Simulation summary

monoclinic CoInSn₄ (space group C2/c, monoclinic) was studied in r²SCAN, where its mean atomic volume equals 23.8 Å³/atom. Within r²SCAN, hexagonal Zr₄SnC₃ (space group P6₃/mmc, hexagonal) is found to have a zirconium 4d density of states at the Fermi energy per eV per zirconium atom of 0.45, a tin 5s density of states at the Fermi energy per eV per tin atom of 0.014, a tin 5p density of states at the Fermi energy per eV per tin atom of 0.15 and a carbon 2p density of states at the Fermi energy per eV per carbon atom of 0.076. Within HSE, V migration by the interstitial mechanism in In2O3 (space group Ia-3) (bixbyite, charge +5) is found to have a 3D migration barrier of 1.61 eV. A defect pair of scandium on the aluminum site and a nitrogen vacancy defect (ScAl–VN) in 2H-AlN was studied in r²SCAN, where its (+3/+2) thermodynamic transition level above the valence band edge equals -0.03 eV, its (+2/+1) thermodynamic transition level above the valence band edge equals 0.51 eV, its (+1/0) thermodynamic transition level above the valence band edge equals 3.03 eV, its (0/-1) thermodynamic transition level above the valence band edge equals 3.61 eV and its (-1/-2) thermodynamic transition level above the valence band edge equals 4.58 eV. Within GGA-PBEsol, selenium on the carbon site (SeC) (next to 6 Zr) in monoclinic Al₄Zr₂C₅ (space group C2/m, monoclinic) (on 1 of 15 sublattice sites) (remark: doubtful: it relaxed to a cell whose proportions differ from the given one's by over 8%) is found to have a density of states N(E) averaged over approximately E_F ± 0.4 eV of 0.169 states/eV per atom. hexagonal Y₃FeAl₃Ge₂ (space group P6̄2m, hexagonal) was studied in r²SCAN, where its maximum integrated spin magnetization within an atomic sphere equals 2.09 μ_B. Within r²SCAN, tetragonal Sc₄Co₃Ag (space group P4/mmm, tetragonal) is found to have a Sc–Co nearest-neighbor distance of 2.68 Å and a Sc–Ag nearest-neighbor distance of 3.00 Å. The (101) surface of tetragonal Ba₂Nb₅O₉ (space group P4/mmm, tetragonal) was studied in r²SCAN, where its surface energy equals 1.48 J/m^2. Within GGA-PBEsol, orthorhombic Hf₂Al (space group Amm2, orthorhombic) is found to have a mean atomic volume of 19.8 Å³/atom. Within r²SCAN, cubic BaAg (space group Pm3̄m, cubic) is found to have a free-carrier plasma frequency of 4.93 eV, an rms electron group velocity at E_F of 5.80 ×10⁵ m/s and an interconnect figure of merit ρλ of 12.2 ×10⁻¹⁶ Ω m². Within r²SCAN, monoclinic Ba₃Pd₄Zn₇ (space group C2/m, monoclinic) is found to have a ρλ along the worst axis of 39.7 ×10⁻¹⁶ Ω m². Within rigid-ion Morse (force field), theta-Al₂O₃ (space group C2/m, monoclinic) (under +3.38% shear between [100] and [010]) is found to have an E(ε) − E(0) of 3.933 meV atom⁻¹ and a tangential stress of 4.178 GPa. Within r²SCAN, orthorhombic Sr₂Ru₅B₄ (space group Fmmm, orthorhombic) is found to have a ΔH_f of -0.27 eV/atom. trigonal BaMgPd₂Ga₂ (space group P3̄m1, trigonal) was studied in r²SCAN, where its stiffness matrix element C11 equals 122 GPa, its stiffness matrix element C12 equals 48.4 GPa, its stiffness matrix element C13 equals 35.8 GPa, its stiffness matrix element C33 equals 90.8 GPa, its stiffness matrix element C44 equals 23.5 GPa and its stiffness matrix element C14 equals 12.7 GPa. CaCu2Zn2B (space group P4/mmm) was studied in PET-OMat-S (machine-learned potential), where its softest optical mode frequency at q = 0 (negative if unstable) equals -59.69 1/cm. tetragonal K₂TeO₂F₄ (space group I4/m, tetragonal) (at the lattice parameters of Rb₂TeO₂F₄) was studied in DD-r2SCANH, where its calculated direct band gap equals 8.784 eV. Within HSE06 + spin-orbit coupling, holes in B-type Sc2O3 (space group C2/m) is found to have a S (900 K, doping 1e+18 cm⁻³) of 796 uV/K, a S (900 K, doping 1e+19 cm⁻³) of 598 uV/K, a S (900 K, doping 1e+20 cm⁻³) of 401 uV/K and a S (900 K, doping 1e+21 cm⁻³) of 217 uV/K. Within r²SCAN, phosphorus on the selenium site (PSe) (next to 1 Ga and 3 Ni) in tetragonal Ni₅GaSe₈ (space group I4̄m2, tetragonal) (on 1 of 16 sublattice sites) is found to have a density of states N(E) averaged over approximately E_F ± 0.4 eV of 0.588 states/eV per atom. Within LDA, the (11-20) surface of YCu2As2 (space group P-3m1) (4.0 Å film) is found to have an E_vac − E_F of 4.48 eV. Within r²SCAN, orthorhombic As₂O₅ is found to have a stiffness matrix element C44 of 74.6 GPa, a stiffness matrix element C55 of 71.0 GPa and a stiffness matrix element C66 of 73.6 GPa. Within r2SCAN+rVV10 with HSE06 band edges, nitrogen on the tellurium site (NTe) in monoclinic Ga₂TeS₂ (space group Cc, monoclinic) (optimal growth conditions for forming the defect) (remark: further charges may be stable) is found to have a ΔH_f (E_F = E_VBM + E_g/2) of 1.61 eV. tetragonal RbMnSb (space group P4/nmm, tetragonal) was studied in r2SCAN+rVV10, where its lattice vibrational free energy at 50 K equals 19 meV atom⁻¹, its lattice vibrational free energy at 100 K equals 12 meV atom⁻¹, its lattice vibrational free energy at 200 K equals -16 meV atom⁻¹, its lattice vibrational free energy at 298 K equals -56 meV atom⁻¹, its lattice vibrational free energy at 600 K equals -223 meV atom⁻¹ and its lattice vibrational free energy at 1000 K equals -504 meV atom⁻¹. Within r2SCAN+rVV10 and r2SCAN, tetragonal In₂TeS₂ (space group I4₁md, tetragonal) is found to have a strongest IR peak position of 242 1/cm, an IR intensity of the most intense mode of 621 km/mol, a ΣI_IR of 1138 km/mol and an ω_LO,max of 324 1/cm. trigonal HgInTeI (space group P3m1, trigonal) was studied in MGGAC, where its electron effective mass m* equals 0.20 m0. Within r2SCAN+U, tetragonal Mg₁₄CoMnO₁₆ (space group P4/mmm, tetragonal) is found to have a maximum integrated spin magnetization within an atomic sphere of 4.14 μ_B. Within r²SCAN, monoclinic Eu₃Zr(PO₄)₄ (space group Cm, monoclinic) is found to have a P–O nearest-neighbor distance of 1.52 Å, a Zr–O nearest-neighbor distance of 2.20 Å and a Eu–O nearest-neighbor distance of 2.36 Å. Within r²SCAN, triclinic ordered Ga₀.₅Al₀.₅ (space group P1̄, triclinic) is found to have a gallium 4s density of states at the Fermi energy per eV per gallium atom of 0.12, a gallium 4p density of states at the Fermi energy per eV per gallium atom of 0.24 and an aluminum 3p density of states at the Fermi energy per eV per aluminum atom of 0.22. The (021) surface of orthorhombic KV₄O₁₀ (space group Cmcm, orthorhombic) (terminated by KO₂ over V and, on the other side, terminated by O over V) was studied in r²SCAN, where its averaged surface energy E_surf equals 0.68 J/m^2 and its tensile surface stress averaged over both faces and all in-plane directions equals 0.4 N/m. monoclinic Ca₂Y₃Se₆ (space group C2/m, monoclinic) was studied in r2SCAN+rVV10, where its CIELAB lightness equals 47, its color coordinate a* equals 0.00, its b* equals -9 and its C* equals 9. Interstitial titanium (Tiᵢ) in ordered inverse spinel Zn₂TiO₄ was studied in HSE, where its (+4/+3) thermodynamic transition level above the valence band edge equals 2.73 eV and its (+4/+3) thermodynamic transition level below the conduction band edge equals 1.43 eV. tetragonal Ca₆N₂Te₃ (space group I4/mmm, tetragonal) was studied in r2SCAN+rVV10, where its electron effective mass m* equals 0.75 m0. Within r2SCAN+rVV10, orthorhombic Ba₂SrBi₂ (space group Cmc2₁, orthorhombic) (T = 300 K) is found to have a lattice thermal conductivity κ_L in the a direction of 0.72 W/mK, a lattice contribution to the b-axis thermal conductivity of 0.51 W/mK and a lattice thermal conductivity κ_l in the c direction of 0.54 W/mK.